Calculated properties

We ran DFT-PBEsol on MgRh2Ga (Fm-3m) (remark: without LO-TO splitting) and found that its maximum zone-center phonon frequency (no LO-TO splitting) is 330 cm^-1.
When ordered inverse spinel Mg$_{2}$MnO$_{4}$ is calculated with r2SCAN+U and HSE06 (remark: signs depend on the cell's orientation), the piezoelectric strain tensor component d$_{14}$ is -0.2 pC/N.
When Cu$_{2}$Ni$_{2}$RhTi (Imm2, no. 44) (superlattice with a 1 + 1 repeat) is calculated with DFT-HSE06, the Debye temperature derived from elastic moduli is 419.3 K.
When Al$_{3}$Ge$_{2}$PtSr$_{3}$ (P$\bar{6}$2m, no. 189) is calculated with DFT-r2SCAN, the V$_{zz}$(Sr) is 2.02 ×10²¹ V/m², the η$_{Q}$(Sr) is 0.89, the magnitude of the Sr quadrupole coupling constant is 14.9 MHz, the highest ν$_{NQR}$(Sr) is 2.32 MHz, the V$_{zz}$(Al) is -1.92 ×10²¹ V/m² and the η$_{Q}$(Al) is 0.49.
When Br$_{7}$Na$_{3}$Ru (Cm, no. 8) is calculated with r2SCAN+rVV10 shifted to the HSE06 gap, the calculated absorption onset relative to the band gap is 0.16 eV, the optical absorption edge at 10 μm⁻¹ (direct transitions only) is 1.78 eV, the coefficient of direct absorption for 589 nm light is 0.068 per μm and the ideal solar cell efficiency for a 0.5 μm thick absorber with direct absorption only is 19.3 %.
We ran r2SCAN+rVV10 on AsSbSnZn (R3m, no. 160) (at T = 600 K) and found that its a-axis phonon thermal conductivity κ$_{ph}$ is 5.8 W/m·K, its lattice thermal conductivity along the b axis is 5.8 W/m·K and its c-axis lattice thermal conductivity is 2.8 W/m·K.
We ran DFT-r2SCAN on Ta2Nb3In (P4/mmm) and found that its interband contribution to ε$_{2}$ at 0.5 eV is 71, its interband contribution to ε$_{2}$ at 0.75 eV is 60, its interband contribution to ε$_{2}$ at 1 eV is 55, its interband contribution to ε$_{2}$ at 1.25 eV is 41, its interband contribution to ε$_{2}$ at 1.5 eV is 32 and its interband contribution to ε$_{2}$ at 2 eV is 24.
When AuRh$_{2}$Te$_{3}$Y$_{6}$ (C2/m, no. 12) is calculated with r2SCAN+rVV10, the minimum yttrium–rhodium bond distance d$_{min}$ is 2.78 Å, the minimum yttrium–gold bond distance d$_{min}$ is 2.93 Å and the minimum yttrium–tellurium bond distance d$_{min}$ is 3.09 Å.
We ran r2SCAN+U on Cs$_{2}$F$_{6}$NiZn (R$\bar{3}$m, no. 166) and found that its electron effective mass in the ab plane is 11 mₑ.
We ran rVV10 on a two-dimensional (2D) nanosheet of Br$_{2}$NbO (C2, no. 5) (layer number N = 1) and found that its cleaving energy is 0.30 J/m².
We ran r2SCAN+rVV10 on NaTlAu2Te2 (P-3m1) and found that its lightness (L*) is 68, its CIE a* is -4, its colour coordinate b* is -5 and its metric chroma C*$_{ab}$ is 6.
We ran DFT-HSE06 on K3Nb2AsSe11 (Cc) and found that its calculated energy gap is 2.02 eV.